First-principles data

* Cd$_{2}$Re$_{2}$O$_{7}$ in Fd-3m: r²SCAN per-atom electron population of the occupied Cd(4d) states 9.9, barycentre of the filled part of the Cd 4d band referenced to the Fermi energy -8.24 eV, per-atom electron population of the occupied Re(5d) states 4.3, barycentre of the filled part of the Re 5d band referenced to the Fermi energy -4.96 eV, per-atom electron population of the occupied O(2p) states 5.0, barycentre of the filled part of the O 2p band referenced to the Fermi energy -4.91 eV
* Nb8PdSi2Sb4 in I-42m: r²SCAN per-atom electron population of the occupied Sb(5s) states 1.4, barycentre of the filled part of the Sb 5s band referenced to the Fermi energy -10.73 eV, per-atom electron population of the occupied Sb(5p) states 3.4, barycentre of the filled part of the Sb 5p band referenced to the Fermi energy -4.13 eV
* CsCeFeSe3 in Cmcm: r2SCAN+rVV10 per-atom electron population of the occupied Cs(5p) states 6.0, barycentre of the filled part of the Cs 5p band referenced to the Fermi energy -9.06 eV, per-atom electron population of the occupied Ce(5d) states 2.0, per-atom electron population of the occupied Ce(4f) states 1.2, barycentre of the filled part of the Ce 4f band referenced to the Fermi energy -0.51 eV, per-atom electron population of the occupied Fe(3d) states 6.4
* LaCu$_{9}$Zn$_{2}$ in I4$_{1}$/amd: r²SCAN per-atom electron population of the occupied La(5d) states 2.5, barycentre of the filled part of the La 5d band referenced to the Fermi energy -2.65 eV, per-atom electron population of the occupied La(4f) states 0.2, barycentre of the filled part of the La 4f band referenced to the Fermi energy -2.26 eV, per-atom electron population of the occupied Cu(3d) states 9.8, barycentre of the filled part of the Cu 3d band referenced to the Fermi energy -3.11 eV